Calculated properties

Crystal	Symmetry	Theory	Remark	Formation energy [eV per atom]
AlF7Sn	P3121	r2SCAN meta-GGA	-	-3.15
SrPtNpO6	P-31c	r2SCAN meta-GGA	-	-2.34
PbGe2Se2Te	P3m1	SCAN	-	-0.24
Ir5MnRh2	I4/mmm	r2SCAN meta-GGA	-	-0.12
PdPt7	Fm-3m	DFT-LDA	-	-0.02
CrFe2V5	I4/mmm	r2SCAN meta-GGA	-	-0.08
Cd3STe3Zn	R3m	DFT-LDA	-	-0.42
Cd2MnS3	P63mc	HSE06 hybrid DFT	not the ground state	-0.91
Cd2CuInSe4	I-42m	r2SCAN+rVV10	-	-0.62
AlLuSi	Cmcm	N12	doubtful: it includes the strain energy of another functional's geometry	-0.74
Ta3Nb3C4	Amm2	PET-OMat-S (machine-learned potential)	-	-0.16
Sm2Bi2Ti3O12	I4/mmm	HSE06 hybrid DFT	-	-2.78
Cu2AgAl3O6	C2/m	DFT-LDA	-	-2.32
NiTe3	C2/m	r2SCAN+rVV10	-	-0.08
Ga3InIr4La2	P-4m2	SCAN	-	-0.78
Al2CuLiSe4	I-4	MS0	-	-0.95